First-principles data

TmRh4B4 (space group #137); r2SCAN, Reuss's bound at 300 K; Reuss bulk modulus K_R at 300 K (r2SCAN): 237.4 GPa